DFT results

According to r2SCAN+rVV10, FeIn2O5H [C2/c] has a magnetic moment of 0.00 μB/atom.